Computed values

When orthorhombic Ni3Fe2 (space group Immm) is calculated with PBE, the unit cell volume is 112.3 Å³ and the number of atoms in the cell is 10. When epsilon-V4Ag2O11 is calculated with PBE, the unit cell volume is 425.7 Å³ and the number of atoms in the cell is 34. We ran r2SCAN+rVV10 on trigonal WMn2O6 (space group P312) and found that its unit cell volume is 95.22 Å³ and its number of atoms in the cell is 9. We ran r2SCAN on rhombohedral SiTe (space group R3m) and found that its unit cell volume (hexagonal axes) is 151.9 Å³ and its number of atoms in the cell is 6.